Calculated properties

[HSE06 with spin–orbit coupling] Ba₄AgAuO₆ (space group Cmcm), holes: Seebeck coefficient at 900 K (doping 1e+18 per cm³) = 702 μV/K, Seebeck coefficient at 900 K (doping 1e+19 per cm³) = 503 μV/K, Seebeck coefficient at 900 K (doping 1e+20 per cm³) = 308 μV/K, Seebeck coefficient at 900 K (doping 1e+21 per cm³) = 134 μV/K
[r2SCAN with spin–orbit coupling] PbTaF₇ (space group P2₁/m), holes: Seebeck coefficient at 900 K (doping 1e+18 per cm³) = 769 μV/K, Seebeck coefficient at 900 K (doping 1e+19 per cm³) = 571 μV/K, Seebeck coefficient at 900 K (doping 1e+20 per cm³) = 373 μV/K, Seebeck coefficient at 900 K (doping 1e+21 per cm³) = 176 μV/K
[r2SCAN with spin–orbit coupling] RhBr3 (space group C2/m), electrons (remark: The undoped crystal's own electrons and holes change the coefficient by 10 μV/K or more up to 10¹⁸ per cm³ at 900 K, and the second set's often at heavier doping and lower temperature too. Those values hang on the gap, and on giving electrons and holes the same relaxation time. r2SCAN usually makes a gap too narrow. HSE06 gives these bands a gap of 2.49 eV): Seebeck coefficient at 900 K (doping 1e+18 per cm³) = -790 μV/K, Seebeck coefficient at 900 K (doping 1e+19 per cm³) = -624 μV/K, Seebeck coefficient at 900 K (doping 1e+20 per cm³) = -426 μV/K, Seebeck coefficient at 900 K (doping 1e+21 per cm³) = -234 μV/K
[HSE06 with spin–orbit coupling] Mg₆TiO₈ (space group Fm3̄m), electrons in the conduction band: Seebeck coefficient at 900 K (doping 1e+18 per cm³) = -871 μV/K, Seebeck coefficient at 900 K (doping 1e+19 per cm³) = -673 μV/K, Seebeck coefficient at 900 K (doping 1e+20 per cm³) = -474 μV/K, Seebeck coefficient at 900 K (doping 1e+21 per cm³) = -275 μV/K
[r2SCAN with spin–orbit coupling] Ag₄CdSi₂S₇ (space group Cc), electrons in the conduction band: Seebeck coefficient at 900 K (doping 1e+18 per cm³) = -457 μV/K, Seebeck coefficient at 900 K (doping 1e+19 per cm³) = -264 μV/K, Seebeck coefficient at 900 K (doping 1e+20 per cm³) = -102 μV/K
[r2SCAN+U with spin–orbit coupling] 2H-AgCoO₂, holes: Seebeck coefficient at 900 K (doping 1e+18 per cm³) = 895 μV/K, Seebeck coefficient at 900 K (doping 1e+19 per cm³) = 701 μV/K, Seebeck coefficient at 900 K (doping 1e+20 per cm³) = 503 μV/K, Seebeck coefficient at 900 K (doping 1e+21 per cm³) = 303 μV/K
[HSE06 with spin–orbit coupling] Ag₅PS₄Cl₂ (space group Amm2), holes: Seebeck coefficient at 900 K (doping 1e+18 per cm³) = 774 μV/K, Seebeck coefficient at 900 K (doping 1e+19 per cm³) = 576 μV/K, Seebeck coefficient at 900 K (doping 1e+20 per cm³) = 378 μV/K, Seebeck coefficient at 900 K (doping 1e+21 per cm³) = 188 μV/K
[r2SCAN with spin–orbit coupling] VO₂F (space group Pnma), electrons in the conduction band: Seebeck coefficient at 900 K (doping 1e+18 per cm³) = -850 μV/K, Seebeck coefficient at 900 K (doping 1e+19 per cm³) = -651 μV/K, Seebeck coefficient at 900 K (doping 1e+20 per cm³) = -453 μV/K, Seebeck coefficient at 900 K (doping 1e+21 per cm³) = -257 μV/K
[r2SCAN with spin–orbit coupling] Heusler Ru₂VGa, electrons in the conduction band (remark: The undoped crystal's own electrons and holes change the coefficient by 10 μV/K or more up to 10²¹ per cm³ at 300 K, up to 10²¹ at 600 K and up to 10²¹ at 900 K, and the second set's often at heavier doping and lower temperature too. Those values, of which some even have their sign reversed, hang on the overlap, and on giving electrons and holes the same relaxation time. HSE06 gives these bands no gap): Seebeck coefficient at 900 K (doping 1e+18 per cm³) = 5 μV/K, Seebeck coefficient at 900 K (doping 1e+19 per cm³) = 5 μV/K, Seebeck coefficient at 900 K (doping 1e+20 per cm³) = 4 μV/K, Seebeck coefficient at 900 K (doping 1e+21 per cm³) = -5 μV/K
[HSE06 with spin–orbit coupling] half-Heusler HfRhSb (space group F-43m), holes: Seebeck coefficient at 900 K (doping 1e+18 per cm³) = 677 μV/K, Seebeck coefficient at 900 K (doping 1e+19 per cm³) = 480 μV/K, Seebeck coefficient at 900 K (doping 1e+20 per cm³) = 285 μV/K, Seebeck coefficient at 900 K (doping 1e+21 per cm³) = 116 μV/K
[r2SCAN with spin–orbit coupling] MgZr4O9 (space group C2/m), electrons: Seebeck coefficient at 900 K (doping 1e+18 per cm³) = -691 μV/K, Seebeck coefficient at 900 K (doping 1e+19 per cm³) = -493 μV/K, Seebeck coefficient at 900 K (doping 1e+20 per cm³) = -295 μV/K, Seebeck coefficient at 900 K (doping 1e+21 per cm³) = -103 μV/K
[HSE06 with spin–orbit coupling] Ca2Ge3O8 (space group C2/m), holes: Seebeck coefficient at 900 K (doping 1e+18 per cm³) = 846 μV/K, Seebeck coefficient at 900 K (doping 1e+19 per cm³) = 647 μV/K, Seebeck coefficient at 900 K (doping 1e+20 per cm³) = 449 μV/K, Seebeck coefficient at 900 K (doping 1e+21 per cm³) = 249 μV/K
[r2SCAN with spin–orbit coupling] hydrophilite (CaCl₂), electrons in the conduction band: Seebeck coefficient at 900 K (doping 1e+18 per cm³) = -696 μV/K, Seebeck coefficient at 900 K (doping 1e+19 per cm³) = -499 μV/K, Seebeck coefficient at 900 K (doping 1e+20 per cm³) = -310 μV/K, Seebeck coefficient at 900 K (doping 1e+21 per cm³) = -165 μV/K
[r2SCAN with spin–orbit coupling] Ca₂Zr₇O₁₆ (space group R3̄), holes: Seebeck coefficient at 900 K (doping 1e+18 per cm³) = 765 μV/K, Seebeck coefficient at 900 K (doping 1e+19 per cm³) = 567 μV/K, Seebeck coefficient at 900 K (doping 1e+20 per cm³) = 369 μV/K, Seebeck coefficient at 900 K (doping 1e+21 per cm³) = 176 μV/K
[HSE06 with spin–orbit coupling] beta-TeO₂ (space group Pbca), electrons in the conduction band: Seebeck coefficient at 900 K (doping 1e+18 per cm³) = -560 μV/K, Seebeck coefficient at 900 K (doping 1e+19 per cm³) = -362 μV/K, Seebeck coefficient at 900 K (doping 1e+20 per cm³) = -175 μV/K
[r2SCAN with spin–orbit coupling] Ag₅(AsO₄)F₂ (space group Amm2), holes (remark: The undoped crystal's own electrons and holes change the coefficient by 10 μV/K or more up to 10²⁰ per cm³ at 300 K, up to 10²⁰ at 600 K and up to 10²¹ at 900 K, and the second set's often at heavier doping and lower temperature too. Those values, of which some even have their sign reversed, hang on the gap, and on giving electrons and holes the same relaxation time. r2SCAN usually makes a gap too narrow. HSE06 gives these bands a gap of 1.15 eV): Seebeck coefficient at 900 K (doping 1e+18 per cm³) = -73 μV/K, Seebeck coefficient at 900 K (doping 1e+19 per cm³) = -69 μV/K, Seebeck coefficient at 900 K (doping 1e+20 per cm³) = -15 μV/K, Seebeck coefficient at 900 K (doping 1e+21 per cm³) = 142 μV/K
[HSE06] glaserite-type K₃HoV₂O₈, holes: Seebeck coefficient at 900 K (doping 1e+18 per cm³) = 854 μV/K, Seebeck coefficient at 900 K (doping 1e+19 per cm³) = 655 μV/K, Seebeck coefficient at 900 K (doping 1e+20 per cm³) = 457 μV/K, Seebeck coefficient at 900 K (doping 1e+21 per cm³) = 259 μV/K
[r2SCAN with spin–orbit coupling] Al3O3(PO4) (space group R3m), holes: Seebeck coefficient at 900 K (doping 1e+18 per cm³) = 860 μV/K, Seebeck coefficient at 900 K (doping 1e+19 per cm³) = 662 μV/K, Seebeck coefficient at 900 K (doping 1e+20 per cm³) = 464 μV/K, Seebeck coefficient at 900 K (doping 1e+21 per cm³) = 267 μV/K
[HSE06 with spin–orbit coupling] MgZnTe₂ (space group Pmn2₁), holes: Seebeck coefficient at 900 K (doping 1e+18 per cm³) = 645 μV/K, Seebeck coefficient at 900 K (doping 1e+19 per cm³) = 447 μV/K, Seebeck coefficient at 900 K (doping 1e+20 per cm³) = 255 μV/K, Seebeck coefficient at 900 K (doping 1e+21 per cm³) = 97 μV/K
[HSE06 with spin–orbit coupling] PtSeS (space group P3m1), holes: Seebeck coefficient at 900 K (doping 1e+18 per cm³) = -99 μV/K, Seebeck coefficient at 900 K (doping 1e+19 per cm³) = 258 μV/K, Seebeck coefficient at 900 K (doping 1e+20 per cm³) = 248 μV/K, Seebeck coefficient at 900 K (doping 1e+21 per cm³) = 100 μV/K
[r2SCAN with spin–orbit coupling] CuGaTe₂ (space group P3m1), holes (remark: The undoped crystal's own electrons and holes change the coefficient by 10 μV/K or more up to 10²⁰ per cm³ at 300 K, up to 10²¹ at 600 K and up to 10²¹ at 900 K, and the second set's often at heavier doping and lower temperature too. Those values, of which some even have their sign reversed, hang on the overlap, and on giving electrons and holes the same relaxation time. r2SCAN can close a real gap): Seebeck coefficient at 900 K (doping 1e+18 per cm³) = -80 μV/K, Seebeck coefficient at 900 K (doping 1e+19 per cm³) = -79 μV/K, Seebeck coefficient at 900 K (doping 1e+20 per cm³) = -69 μV/K, Seebeck coefficient at 900 K (doping 1e+21 per cm³) = 48 μV/K
[r2SCAN with spin–orbit coupling] SrSn₄Te₅ (space group Immm), holes (remark: The undoped crystal's own electrons and holes change the coefficient by 10 μV/K or more up to 10¹⁸ per cm³ at 600 K and up to 10¹⁹ at 900 K, and the second set's often at heavier doping and lower temperature too. Those values hang on the gap, and on giving electrons and holes the same relaxation time. r2SCAN usually makes a gap too narrow. HSE06 gives these bands a gap of 0.48 eV): Seebeck coefficient at 900 K (doping 1e+18 per cm³) = 51 μV/K, Seebeck coefficient at 900 K (doping 1e+19 per cm³) = 267 μV/K, Seebeck coefficient at 900 K (doping 1e+20 per cm³) = 214 μV/K, Seebeck coefficient at 900 K (doping 1e+21 per cm³) = 88 μV/K
[r2SCAN with spin–orbit coupling] Ga2Ti2O7 (space group P21/c), holes: Seebeck coefficient at 900 K (doping 1e+18 per cm³) = 756 μV/K, Seebeck coefficient at 900 K (doping 1e+19 per cm³) = 557 μV/K, Seebeck coefficient at 900 K (doping 1e+20 per cm³) = 360 μV/K, Seebeck coefficient at 900 K (doping 1e+21 per cm³) = 173 μV/K
[r2SCAN with spin–orbit coupling] K₂PdH₄ (space group I4/mmm), electrons in the conduction band: Seebeck coefficient at 900 K (doping 1e+18 per cm³) = -688 μV/K, Seebeck coefficient at 900 K (doping 1e+19 per cm³) = -490 μV/K, Seebeck coefficient at 900 K (doping 1e+20 per cm³) = -298 μV/K, Seebeck coefficient at 900 K (doping 1e+21 per cm³) = -130 μV/K
[HSE06 with spin–orbit coupling] MgHgZn₂Se₄ (space group I4̄2m), holes: Seebeck coefficient at 900 K (doping 1e+18 per cm³) = 690 μV/K, Seebeck coefficient at 900 K (doping 1e+19 per cm³) = 492 μV/K, Seebeck coefficient at 900 K (doping 1e+20 per cm³) = 300 μV/K, Seebeck coefficient at 900 K (doping 1e+21 per cm³) = 138 μV/K
[HSE06 with spin–orbit coupling] InI (space group Cmcm), electrons: Seebeck coefficient at 900 K (doping 1e+18 per cm³) = -532 μV/K, Seebeck coefficient at 900 K (doping 1e+19 per cm³) = -337 μV/K, Seebeck coefficient at 900 K (doping 1e+20 per cm³) = -171 μV/K, Seebeck coefficient at 900 K (doping 1e+21 per cm³) = -99 μV/K
[r2SCAN with spin–orbit coupling] Mo₃Te₂S₄ (space group P3m1), holes (remark: The undoped crystal's own electrons and holes change the coefficient by 10 μV/K or more up to 10²⁰ per cm³ at 300 K, up to 10²¹ at 600 K and up to 10²¹ at 900 K, and the second set's often at heavier doping and lower temperature too. Those values, of which some even have their sign reversed, hang on the overlap, and on giving electrons and holes the same relaxation time. r2SCAN can close a real gap. HSE06 gives these bands no gap): Seebeck coefficient at 900 K (doping 1e+18 per cm³) = -9 μV/K, Seebeck coefficient at 900 K (doping 1e+19 per cm³) = -8 μV/K, Seebeck coefficient at 900 K (doping 1e+20 per cm³) = 0 μV/K, Seebeck coefficient at 900 K (doping 1e+21 per cm³) = 38 μV/K
[r2SCAN with spin–orbit coupling] ScAlO₃ (space group R3̄), electrons in the conduction band: Seebeck coefficient at 900 K (doping 1e+18 per cm³) = -882 μV/K, Seebeck coefficient at 900 K (doping 1e+19 per cm³) = -683 μV/K, Seebeck coefficient at 900 K (doping 1e+20 per cm³) = -485 μV/K, Seebeck coefficient at 900 K (doping 1e+21 per cm³) = -287 μV/K
[r2SCAN with spin–orbit coupling] BaSr₂ZrO₅ (space group Immm), electrons in the conduction band: Seebeck coefficient at 900 K (doping 1e+18 per cm³) = -686 μV/K, Seebeck coefficient at 900 K (doping 1e+19 per cm³) = -488 μV/K, Seebeck coefficient at 900 K (doping 1e+20 per cm³) = -294 μV/K, Seebeck coefficient at 900 K (doping 1e+21 per cm³) = -120 μV/K
[HSE06 with spin–orbit coupling] Al₂WO₆ (space group P4₂/mnm), holes: Seebeck coefficient at 900 K (doping 1e+18 per cm³) = 698 μV/K, Seebeck coefficient at 900 K (doping 1e+19 per cm³) = 500 μV/K, Seebeck coefficient at 900 K (doping 1e+20 per cm³) = 304 μV/K, Seebeck coefficient at 900 K (doping 1e+21 per cm³) = 127 μV/K
[HSE06 with spin–orbit coupling] Cu₂InAlSe₄ (space group I4̄2m), electrons in the conduction band: Seebeck coefficient at 900 K (doping 1e+18 per cm³) = -395 μV/K, Seebeck coefficient at 900 K (doping 1e+19 per cm³) = -209 μV/K, Seebeck coefficient at 900 K (doping 1e+20 per cm³) = -94 μV/K
[HSE06 with spin–orbit coupling] Sr₃P₄ (space group Fdd2), electrons in the conduction band: Seebeck coefficient at 900 K (doping 1e+18 per cm³) = -693 μV/K, Seebeck coefficient at 900 K (doping 1e+19 per cm³) = -495 μV/K, Seebeck coefficient at 900 K (doping 1e+20 per cm³) = -299 μV/K, Seebeck coefficient at 900 K (doping 1e+21 per cm³) = -113 μV/K